ThCs2IBr5 (space group No. 8) by PET-OMat-S (machine-learned potential) => unit-cell volume (Z = 2) 796.5 Å³